Simulation summary

- Cl6CsRe in R-3m: DFT (PBEsol) (remark: another spin order may be lower) total magnetic moment 2.0 μB/formula unit
- Be4CCaN2 in R-3m: DFT (r2SCAN) net magnetic moment 0.00 μB per formula unit
- CaYZn17 in R3m: DFT (r2SCAN) net moment per formula unit 0.00 μB
- Ca8Sb2Te5 in Cmcm: r2SCAN+rVV10 net magnetic moment 0.00 μB/formula unit
- MnO6Pt2 in P-31m: LDA+U (remark: other calculations of this phase find no net moment) total magnetic moment 3.00 μB per formula unit
- SrMn2Sb2 in P-3m1: DFT (r2SCAN) magnetic moment 0.00 μB per formula unit
- AgCl6CoCs2 in Fm-3m: r2SCAN+rVV10 total spin moment 0.00 μB/formula unit
- Co5LaP2 in Immm: DFT (r2SCAN) total spin moment per formula unit 2.39 μB
- Mn4Rh4Ir3RuSi4 in P-43m: HISS (remark: another spin order may be lower) magnetic moment 19.27 μB per formula unit
- Ba3In4Ir4 in I-43m: DFT (r2SCAN) net moment per formula unit 0.00 μB
- Cd3Mn2O7 in I4/mmm: PBE+U net magnetic moment 0.00 μB/formula unit
- As2Mn4Pb in P63/mmc: SCAN total magnetic moment per formula unit 0.00 μB
- HgKS3Sc in P21/m: r2SCAN+rVV10 total magnetic moment 0.00 μB/formula unit
- VMnFeMg in F-43m: r2SCAN-L (remark: doubtful; another spin order may be lower) magnetic moment 3.70 μB per formula unit
- Mg4MnRh5 in P4/mmm: DFT (r2SCAN) total magnetic moment per formula unit 0.00 μB
- Ca3Pt4Y in Pm: DFT (r2SCAN) magnetic moment 0.00 μB per formula unit
- InLu6Ni2 in Immm: DFT (r2SCAN) total magnetic moment 0.00 μB per formula unit
- H3NSe2Zn2 in Pmn21: r2SCAN+rVV10 total magnetic moment 0.00 μB per formula unit
- HfNiSe4 in P21/m: r2SCAN+rVV10 magnetic moment 0.00 μB/formula unit
- CoNiSi2Zr in I-4m2: MS-PBEl (remark: other calculations of this phase find no net moment) total magnetization per formula unit 1.25 Bohr magnetons
- CaInVF6 in P312: r2SCAN+U total magnetic moment per formula unit 2.00 μB
- FeNi in R-3m: DFT (PBE) total magnetic moment per formula unit 3.25 μB
- double perovskite CeIrO6Sr2: DFT (r2SCAN) magnetic moment per formula unit 1.0 μB
- FeLa2MnO6 in R-3: optB88-vdW+SOC total magnetic moment 6.99 μB/formula unit